1. monoclinic calcium orthovanadate (100)/orthorhombic Mg2PN3(100) heterojunction: r2SCAN+rVV10 with HSE06 band edges valence band offset Ev(film) − Ev(substrate) -2.28 eV, conduction band offset Ec(film) − Ec(substrate) -2.43 eV
2. Pn-3m SiC2N4(100) on Pm-3m BaZrO3(100): r2SCAN+rVV10 with HSE06 band edges valence band offset Ev(film) − Ev(substrate) 0.561 eV, conduction band offset Ec(film) − Ec(substrate) 1.44 eV